## Sc2WO6 (space group P42/mnm)
DFT (r2SCAN) results
vibrational frequency with the highest IR intensity: 283 cm⁻¹
band strength A of the most intense IR absorption: 4642 km/mol
total infrared intensity: 14781 km/mol
maximum polar LO phonon wavenumber: 798 cm⁻¹

## ScMg2ZrAg2Au2 (space group P-4m2, No. 115)
DFT (r2SCAN) results
interband imaginary permittivity ε″ at 3 eV: 7.9
interband imaginary permittivity ε″ at 5 eV: 8.0

## Pt2In3 (space group P-3m1, No. 164)
DFT (r2SCAN) results
V/N: 20.1 Å³ per atom

## SrCu11 (space group I41/amd, No. 141)
DFT (r2SCAN) results
copper 3d occupation number per atom: 9.8
EF-referenced center of mass of the occupied Cu 3d partial DOS: -3.03 eV

## RbSm2Ag3Se5 (space group Cmcm, No. 63)
r2SCAN+rVV10 results
a-axis hole mass mh,a: 0.24 m₀
effective mass of holes in the c direction: 0.95 m₀
hole effective mass along b: 2.3 m₀

## RhTi4S8 (space group C2/m, No. 12)
DFT (r2SCAN) results
bulk modulus B0: 77 GPa

## Mg6SeS5 (space group C2/m, No. 12), hydrogen at an interstitial site (H(i))
DD-RSH-CAM results
(1-/1+) CTL above the VBM: 3.00 eV
(1-/1+) CTL below the CBM: 1.13 eV

## CeNF (space group P4/nmm), at 600 K
DFT (r2SCAN) results
size of cubic forces relative to harmonic forces in per cent for classical thermal motion: 17
100 × τ_4ph⁻¹/τ_total⁻¹ for heat-carrying modes: 12
percentage of lattice thermal conductivity from wave-like tunnelling: 8

## CaLu2O4 (space group Pnma, No. 62), electrons
HSE06 + SOC results
300 K Seebeck coefficient when doped to 1e+18 carriers per cubic centimeter: -468 μV K⁻¹
300 K Seebeck coefficient when doped to 1e+19 carriers per cubic centimeter: -273 μV K⁻¹
300 K Seebeck coefficient when doped to 1e+20 carriers per cubic centimeter: -106 μV K⁻¹
300 K Seebeck coefficient when doped to 1e+21 carriers per cubic centimeter: -26 μV K⁻¹

## HfPtGe (space group Pnma)
r2SCAN + SOC results
remark: The undoped crystal's own electrons and holes change the coefficient by 10 μV/K or more up to 10²⁰ per cm³ at 300 K, up to 10²¹ at 600 K and up to 10²¹ at 900 K, and the second set's often at heavier doping and lower temperature too. Those values, of which some even have their sign reversed, hang on the overlap, and on giving electrons and holes the same relaxation time. HSE06 gives these bands no gap
intrinsic c-axis thermopower at 300 K: -33 μV K⁻¹
intrinsic c-axis thermopower at 600 K: -33 μV K⁻¹
intrinsic c-axis thermopower at 900 K: -45 μV K⁻¹

## Cd2SnSiAs4 (space group I-42m)
r2SCAN + SOC results
remark: The undoped crystal's own electrons and holes change the coefficient by 10 μV/K or more up to 10¹⁹ per cm³ at 300 K, up to 10²⁰ at 600 K and up to 10²⁰ at 900 K, and the second set's often at heavier doping and lower temperature too. Those values, of which some even have their sign reversed, hang on the gap, and on giving electrons and holes the same relaxation time. r2SCAN usually makes a gap too narrow
Seebeck coefficient Sa of the undoped material at 300 K: -67 μV K⁻¹
Seebeck coefficient Sa of the undoped material at 600 K: -51 μV K⁻¹
Seebeck coefficient Sa of the undoped material at 900 K: -46 μV K⁻¹
intrinsic c-axis thermopower at 300 K: -16 μV K⁻¹
intrinsic c-axis thermopower at 600 K: -21 μV K⁻¹
intrinsic c-axis thermopower at 900 K: -14 μV K⁻¹

## Li2PoBr6 (space group P-31m, No. 162)
r2SCAN+rVV10 results
E_hull: 0.0 meV atom⁻¹
cohesive energy of the solid: 2.70 eV atom⁻¹
theoretical density: 4.63 g/cm^3
DFT+SOC formation energy: -1.032 eV atom⁻¹